Simulation summary

r2SCAN gives Ca7Ag2Au2 (Imm2) a stiffness coefficient c$_{11}$ of 45.4 GPa, a stiffness coefficient c$_{12}$ of 32.6 GPa, a stiffness coefficient c$_{13}$ of 31.2 GPa, a stiffness coefficient c$_{22}$ of 48.6 GPa, a stiffness coefficient c$_{23}$ of 21.3 GPa and a stiffness coefficient c$_{33}$ of 49.4 GPa.
SCAN gives ZrGe$_2$Si$_3$N$_8$ (Pm) (remark: doubtful) a hole effective mass (harmonic mean over directions) of 1.441 mₑ.
r2SCAN predicts that a neutral F vacancy in Fr3IrF6 (Fm-3m) (30-atom cell) has an average outward relaxation of the first-neighbor shell around the defect of 0.146 Å and a max. displacement of host atoms of 0.595 Å.
PET-OMat-S (machine-learned potential) gives Rb3K3TeS2Se3 (R3) (-0.75% uniaxial strain along [1-100]) a min. optical phonon freq. at Γ (imag. as negative) of 35.76 1/cm.
r2SCAN + SOC gives Mn(SO$_4$)$_2$ (C2/m) a magnetocrystalline anisotropy constant of 0.14 MJ/m³ and a magnetocrystalline anisotropy energy of 0.12 meV per magnetic atom.
r2SCAN gives Sr$_3$Mn$_2$Cu$_2$P$_4$ (P$\bar{3}$m1) an average volume per atom of 20.9 Å3/atom.
r2SCAN+rVV10 predicts that CaBi$_2$Te$_4$ (R$\bar{3}$m) has a ΔE$_f$ of -0.72 eV per atom.
r2SCAN+rVV10 predicts that CrTeS4 (P2/m) has an average volume per atom of 21.1 Å3/atom.
PET-MAD-S 1.6 (machine-learned potential) predicts that ZnGa2Te4 (I-42m) has an average volume per atom of 30.5 Å3/atom.
r2SCAN, against HSE06's band edges gives As on Se's site in Bi2(SeO3)3 (P21/c) a depth ΔE of the deepest defect level from the closer of E$_c$ and E$_v$ of 1.70 eV and a dopant acceptor level above the VBM of 1.70 eV.
r2SCAN+rVV10 predicts that SrAl2Te4 (Cccm) has an energy above hull (E$_{hull}$) of 0.0 meV atom⁻¹, an E$_{coh}$ of 3.78 eV per atom, a ρ of 4.66 g cm⁻³ and a formation energy per atom including spin-orbit coupling of -0.988 eV per atom.
r2SCAN shifted to the HSE06 gap gives NaEuCr$_2$O$_8$ (I$\bar{4}$m2) an ordinary-ray index of refraction at a wavelength of 589 nm of 2.01 and a real part of the refractive index for E ∥ c at 589 nm of 2.16.